[DFT-PBEsol] rhombohedral BiSc3O6 (space group No. 148): unit cell volume (hexagonal axes) = 408.2 Å³, number of formula units Z = 3, volume per atom = 13.61 Å³